Formula & Space group & Functional & Remark & Result \\
\hline
Zr2IrP & P21/m & PBEsol & - & cell volume V (Z = 2) 141.4 Å³; volume per atom 17.67 Å³ \\
PbTlHgY & P4/mmm, tetragonal & r2SCAN & - & cell volume V (8 atoms) 209.0 Å³ \\
NbLaSr$_{2}$O$_{6}$ & Pmm2, orthorhombic & PET-OMat-S (machine-learned potential) & - & cell volume V 181.2 Å³; number of atoms in the cell 10; volume per atom 18.12 Å³ \\
Sn4Hg2S3Te3 & Pm & HSE06 & - & cell volume V 356.7 Å³; number of formula units Z 1; volume per atom 29.72 Å³ \\
Zr2NiSi & Amm2 & PBEsol & - & cell volume V (8 atoms) 136.0 Å³; volume per atom 17.00 Å³ \\
Pb$_{2}$Cs$_{2}$Cl$_{5}$F & Amm2, orthorhombic & r²SCAN+rVV10 & - & cell volume V 637.0 Å³; number of formula units Z 2 \\
Al$_{2}$GaSc$_{3}$ZnO$_{10}$ & C2/c, monoclinic & r2SCAN & - & cell volume V (Z = 8) 1461 Å³ \\
Li$_{2}$KP & Pmmn, orthorhombic & PBEsol & - & cell volume V 169.7 Å³; number of formula units Z 2; volume per atom 21.21 Å³ \\
C$_{8}$H$_{10}$CdCl$_{2}$N$_{4}$ & Pc, monoclinic & r²SCAN+rVV10 & - & cell volume V 560.0 Å³; number of atoms in the cell 50 \\
CdPb$_{2}$SeO$_{6}$ & Fm$\bar{3}$m, cubic & rev-vdW-DF2 & - & cell volume V 525.5 Å³; number of formula units Z 4; volume per atom 13.14 Å³ \\
Cd$_{4}$MgO$_{5}$ & I4/m, tetragonal & PBEsol & - & cell volume V 245.5 Å³; number of formula units Z 2 \\
SnInSe & R$\bar{3}$m, rhombohedral & SevenNet-l3i5+D3(BJ) (machine-learned potential) & - & cell volume V (hexagonal axes) 564.2 Å³; number of formula units Z 6 \\
CuCN & P6mm, hexagonal & rev-vdW-DF2 & doubtful: two programs disagree under rev-vdW-DF2 & cell volume V (Z = 1) 47.16 Å³; volume per atom 15.72 Å³ \\
ZrMnN & P4/mmm, tetragonal & r²SCAN+rVV10 & - & cell volume V (Z = 3) 115.9 Å³ \\
Ta$_{2}$IrO$_{7}$ & P4/mbm, tetragonal & r²SCAN+rVV10 & - & cell volume V (Z = 2) 253.6 Å³ \\
Heusler InAu$_{2}$Sm & - & r2SCAN & - & cell volume V 347.0 Å³; number of formula units Z 4 \\
CuBS$_{2}$ & I$\bar{4}$2d, tetragonal & PET-OMAD-S (machine-learned potential) & - & cell volume V (16 atoms) 220.0 Å³; volume per atom 13.75 Å³ \\
ordered Cd$_{0.4}$Hg$_{0.4}$Zn$_{0.2}$S & I$\bar{4}$m2, tetragonal & MACE-MPA-0 (machine-learned potential) & - & cell volume V (20 atoms) 505.6 Å³ \\
BiN2F5 & Immm & r²SCAN+D3(BJ) & - & cell volume V (Z = 2) 271.5 Å³ \\
HfNi$_{2}$O$_{4}$ & P2$_{1}$/c, monoclinic & r²SCAN+U & - & cell volume V (Z = 8) 602.6 Å³ \\
AuPtTi & P4/nmm, tetragonal & r2SCAN & - & cell volume V (6 atoms) 97.14 Å³ \\
Sn$_{4}$MgSb & P6/mmm, hexagonal & r²SCAN+rVV10 & - & cell volume V 158.3 Å³; number of formula units Z 1; volume per atom 26.39 Å³ \\
La$_{2}$MgSiO$_{6}$ & C2/m, monoclinic & r2SCAN & - & cell volume V (20 atoms) 221.2 Å³; volume per atom 11.06 Å³ \\
Fe2Co4AlGe & R-3m & r2SCAN & - & cell volume V (hexagonal axes) 274.8 Å³; number of atoms in the cell 24 \\
Sc2ZrCl4 & Cm & r2SCAN & - & cell volume V 688.2 Å³; number of atoms in the cell 28 \\
NaCd2AlSe3S & Cm & r2SCAN & - & cell volume V 426.3 Å³; number of atoms in the cell 16 \\
SnGeSiO$_{6}$ & P2, monoclinic & MACE-MPA-0 (machine-learned potential) & - & cell volume V 158.4 Å³; number of formula units Z 1 \\
Bi$_{3}$Zn$_{2}$Mg$_{2}$K & R$\bar{3}$m, rhombohedral & PBEsol & - & cell volume V (hexagonal axes, Z = 3) 711.8 Å³ \\
ordered PtS$_{1.5}$Se$_{0.5}$ & Cm, monoclinic & r²SCAN+D3(BJ) & - & cell volume V 230.6 Å³; number of atoms in the cell 12 \\
SnCaCu$_{2}$SSe$_{3}$ & Cm, monoclinic & r2SCAN & - & cell volume V (16 atoms) 396.7 Å³ \\
BiPm$_{15}$Se$_{8}$O$_{48}$ & P1, triclinic & r2SCAN & - & cell volume V (72 atoms) 937.4 Å³ \\
MnPtO3 & R-3 & r2SCAN & - & cell volume V (hexagonal axes) 340.1 Å³; number of atoms in the cell 30 \\